{"formula": "Zr7NiSrO16", "sg": "P1, No. 1", "xc": "r²SCAN0", "unit-cell volume (Z = 1) [Å³]": 311.8}
{"formula": "Si28BC3", "sg": "I-43m, No. 217", "xc": "B3LYP", "unit cell volume (64 atoms) [Å³]": 1143, "volume per atom [Å³]": 17.86}
{"formula": "Re3Se4F", "sg": "P-1, No. 2", "xc": "r²SCAN+rVV10", "unit cell volume [Å³]": 322.7, "number of formula units Z": 2}
{"formula": "Ga4PAs2Sb", "sg": "R3m, No. 160", "xc": "DFT (PBEsol)", "conventional cell volume (hexagonal axes, 24 atoms) [Å³]": 562.1}